| Compound | Symmetry | Case | measured | Functional | Remark | Result |
|---|---|---|---|---|---|---|
| Ni1−xCox (x = 0.254) | Fm-3m | random solid solution | - | r²SCAN | - | mixing energy 1.2 meV atom⁻¹; regular-solution interaction parameter 0.006 eV per shared site; total spin moment per atom 1.01 μB/atom; volumetric mass density 9.24 g/cm3; volume in excess of the Vegard's law prediction -0.4 % |
| Ba2Np3S8 | C2/m | - | - | r2SCAN+rVV10 | - | nearest-neighbour bond length d(Np–S) 2.65 Å; nearest-neighbour bond length d(Ba–S) 3.08 Å |
| K2TlAsCl6 | R3 | - | - | HSE06 | doubtful: the cell may not be fully relaxed | c lattice constant 19.43 Å; minimum first-shell coordination distance d_min of As 2.501 Å; longest As bond length in the first coordination shell 2.514 Å |
| eulytine (Bi4Si3O12) | - | - | refractive index 2.06 (single crystal) | r²SCAN | - | powder SHG coefficient 1.10 pm/V; largest nonlinear optical coefficient d with fundamental and second harmonic polarised in the same direction 1.51 pm/V; refractive index 1.985; Miller coefficient 0.044 pm/V |